PBEsol+DMFT gives Ru$_{2}$Rh$_{2}$Co (Immm) a largest lasting magnetic moment of any d shell in the paramagnetic regime of 0.580 μB, a largest instantaneous d-shell magnetic moment of 1.607 μB and a quasiparticle mass enhancement of 1.506.
PBEsol+DMFT gives Ba$_{2}$IrRhSb$_{2}$F$_{2}$ (P-4m2) a largest lasting magnetic moment of any d shell in the paramagnetic regime of 0.085 μB, a largest instantaneous d-shell magnetic moment of 1.024 μB and a quasiparticle mass enhancement of 1.039.
PBEsol+DMFT gives V$_{3}$O (I-42m) a largest lasting magnetic moment of any d shell in the paramagnetic regime of 0.371 μB, a largest instantaneous d-shell magnetic moment of 1.970 μB and a quasiparticle mass enhancement of 1.375.
PBEsol+DMFT predicts that PtPdTe$_{4}$ (P2$_{1}$/c) has a largest lasting magnetic moment of any d shell in the paramagnetic regime of 0.032 μB, a largest instantaneous d-shell magnetic moment of 0.758 μB and a quasiparticle mass enhancement of 1.013.
PBEsol+DMFT predicts that neutral Vac$_{\mathrm{Rb}}$ in Rb$_{2}$PdAgF$_{6}$ (I4/mmm) (30-atom simulation cell) has a largest lasting magnetic moment of any d shell in the paramagnetic regime of 1.332 μB and a largest instantaneous d-shell magnetic moment of 1.609 μB.
PBEsol+DMFT gives CoNi$_{2}$Hg (P4/mmm) (using the CoNi$_{2}$Zn cell parameters) a largest lasting magnetic moment of any d shell in the paramagnetic regime of 0.988 μB, a largest instantaneous d-shell magnetic moment of 1.624 μB and a quasiparticle mass enhancement of 2.299.
PBEsol+DMFT predicts that the (101) surface of SrRu$_{2}$Ge$_{2}$ (I4/mmm) (thickness t = 4.0 Å) has a largest lasting magnetic moment of any d shell in the paramagnetic regime of 0.226 μB, a largest instantaneous d-shell magnetic moment of 1.471 μB and a quasiparticle mass enhancement of 1.266.
PBEsol+DMFT predicts that VMo (Cmmm) has a largest lasting magnetic moment of any d shell in the paramagnetic regime of 0.189 μB, a largest instantaneous d-shell magnetic moment of 1.863 μB and a quasiparticle mass enhancement of 1.210.
PBEsol+DMFT predicts that the (010) surface of HNiOCl (R3m) (4.9 Å film) has a largest lasting magnetic moment of any d shell in the paramagnetic regime of 1.880 μB and a largest instantaneous d-shell magnetic moment of 1.913 μB.
PBEsol+DMFT predicts that Co$_{2}$PdSe$_{4}$ (P-1) (P-1 ordering) has a largest lasting magnetic moment of any d shell in the paramagnetic regime of 0.325 μB, a largest instantaneous d-shell magnetic moment of 1.473 μB and a quasiparticle mass enhancement of 1.330.
PBEsol+DMFT gives Mn3Fe2RuNi3Ga3 (Imm2) a largest lasting magnetic moment of any d shell in the paramagnetic regime of 3.246 μB and a largest instantaneous d-shell magnetic moment of 3.473 μB.
PBEsol+DMFT gives AgNiI$_{4}$ (C2) (applied [010]–[100] shear of +1.5%) a largest lasting magnetic moment of any d shell in the paramagnetic regime of 0.461 μB, a largest instantaneous d-shell magnetic moment of 1.053 μB and a quasiparticle mass enhancement of 1.409.
PBEsol+DMFT predicts that Mn$_{3}$Cr$_{2}$Fe$_{3}$Co$_{3}$Si$_{5}$ (R3m) has a largest lasting magnetic moment of any d shell in the paramagnetic regime of 2.671 μB and a largest instantaneous d-shell magnetic moment of 3.024 μB.
PBEsol+DMFT gives a sheet of NbFe$_{2}$Te$_{3}$ (P2$_{1}$/m) (1L) a largest lasting magnetic moment of any d shell in the paramagnetic regime of 2.360 μB and a largest instantaneous d-shell magnetic moment of 2.625 μB.
PBEsol+DMFT gives FePdNi$_{4}$ (P-3m1) (2/2 SL) a largest lasting magnetic moment of any d shell in the paramagnetic regime of 2.115 μB and a largest instantaneous d-shell magnetic moment of 2.530 μB.
PBEsol+DMFT predicts that CaZnVO$_{4}$ (Imma) has a largest lasting magnetic moment of any d shell in the paramagnetic regime of 0.972 μB and a largest instantaneous d-shell magnetic moment of 1.545 μB.
PBEsol+DMFT predicts that KRhSe2 (R-3m) has a largest lasting magnetic moment of any d shell in the paramagnetic regime of 0.000 μB and a largest instantaneous d-shell magnetic moment of 1.169 μB.
PBEsol+DMFT gives a neutral Cl interstitial in Ag2PbMnCl6 (R-3) (30-atom cell) a largest lasting magnetic moment of any d shell in the paramagnetic regime of 4.858 μB and a largest instantaneous d-shell magnetic moment of 4.872 μB.
PBEsol+DMFT predicts that the (10-11) surface of Mn$_{3}$Sb$_{2}$ (R-3m) (thickness t = 4.5 Å) has a largest lasting magnetic moment of any d shell in the paramagnetic regime of 3.093 μB and a largest instantaneous d-shell magnetic moment of 3.363 μB.
PBEsol+DMFT predicts that a neutral Ba interstitial in BaCoSi (P4/nmm) (24-atom cell) has a largest lasting magnetic moment of any d shell in the paramagnetic regime of 0.091 μB and a largest instantaneous d-shell magnetic moment of 1.349 μB.
PBEsol+DMFT predicts that MnRuRhGa (R3m) (pressurized to 12 GPa) has a largest lasting magnetic moment of any d shell in the paramagnetic regime of 3.238 μB and a largest instantaneous d-shell magnetic moment of 3.476 μB.
PBEsol+DMFT gives SrCaIrRh3 (R3m) (+1% biaxial strain in the (11-20) plane) a largest lasting magnetic moment of any d shell in the paramagnetic regime of 0.130 μB, a largest instantaneous d-shell magnetic moment of 1.177 μB and a quasiparticle mass enhancement of 1.169.
PBEsol+DMFT gives Rh$_{\mathrm{Y}}$ in AlB2-type YB$_{2}$ (sublattice concentration 1/8) a largest lasting magnetic moment of any d shell in the paramagnetic regime of 0.109 μB and a largest instantaneous d-shell magnetic moment of 1.345 μB.
PBEsol+DMFT predicts that Mn$_{2}$FeGa (P4/mmm) has a largest lasting magnetic moment of any d shell in the paramagnetic regime of 2.064 μB and a largest instantaneous d-shell magnetic moment of 2.730 μB.
PBEsol+DMFT predicts that TaNbMn$_{2}$Ni$_{4}$ (P4/mmm) (uniaxial [001] strain of -0.5%) has a largest lasting magnetic moment of any d shell in the paramagnetic regime of 2.157 μB and a largest instantaneous d-shell magnetic moment of 2.768 μB.
PBEsol+DMFT predicts that L12 Mn$_{3}$Ge has a largest lasting magnetic moment of any d shell in the paramagnetic regime of 2.826 μB and a largest instantaneous d-shell magnetic moment of 3.194 μB.
PBEsol+DMFT predicts that HfTiFe$_{4}$ (F-43m) has a largest lasting magnetic moment of any d shell in the paramagnetic regime of 0.902 μB, a largest instantaneous d-shell magnetic moment of 2.014 μB and a quasiparticle mass enhancement of 2.097.
PBEsol+DMFT predicts that MgRhCo2C (P4/mmm) has a largest lasting magnetic moment of any d shell in the paramagnetic regime of 0.475 μB and a largest instantaneous d-shell magnetic moment of 1.460 μB.
PBEsol+DMFT predicts that TiS$_{2}$ (P4$_{2}$/mnm) has a largest lasting magnetic moment of any d shell in the paramagnetic regime of 0.000 μB and a largest instantaneous d-shell magnetic moment of 1.462 μB.
PBEsol+DMFT gives Co$_{2}$Cu$_{7}$Sn$_{3}$ (Imm2) a largest lasting magnetic moment of any d shell in the paramagnetic regime of 0.407 μB, a largest instantaneous d-shell magnetic moment of 1.407 μB and a quasiparticle mass enhancement of 1.489.
PBEsol+DMFT predicts that TaW2Mo3Co7 (R3m) has a largest lasting magnetic moment of any d shell in the paramagnetic regime of 0.491 μB, a largest instantaneous d-shell magnetic moment of 1.786 μB and a quasiparticle mass enhancement of 1.392.
PBEsol+DMFT predicts that Sr3NbFe2S9 (P-3m1) has a largest lasting magnetic moment of any d shell in the paramagnetic regime of 2.727 μB and a largest instantaneous d-shell magnetic moment of 2.946 μB.